Computed values

trigonal Cd2Zn2S3Se (P3m1) by PBEsol -> conventional cell volume 362.4 Å³, number of formula units Z 2
monoclinic La5Nb2O12 (C2/m) by r2SCAN -> conventional cell volume 593.0 Å³, number of formula units Z 2
tetragonal Hf3Os2Ag2 (I4/mmm) by PBEsol -> conventional cell volume 240.5 Å³, number of atoms in the cell 14
monoclinic Tl3Pm2AcTe6 (C2/m) by r2SCAN+rVV10 -> conventional cell volume (Z = 2) 884.6 Å³